First-principles data

Se₆Sn₂Te (No. 12), free holes / r2SCAN with spin–orbit coupling (remark: The undoped crystal's own electrons and holes change the coefficient by 10 μV/K or more up to 10¹⁹ per cm³ at 600 K and up to 10²⁰ at 900 K, and the second set's often at heavier doping and lower temperature too. Those values, of which some even have their sign reversed, hang on the gap, and on giving electrons and holes the same relaxation time. r2SCAN usually makes a gap too narrow. HSE06 gives these bands a gap of 0.58 eV) / Seebeck coefficient at 300 K (doping 1e+18 per cm³): 505 μV/K / Seebeck coefficient at 300 K (doping 1e+19 per cm³): 314 μV/K / Seebeck coefficient at 300 K (doping 1e+20 per cm³): 141 μV/K / Seebeck coefficient at 300 K (doping 1e+21 per cm³): 33 μV/K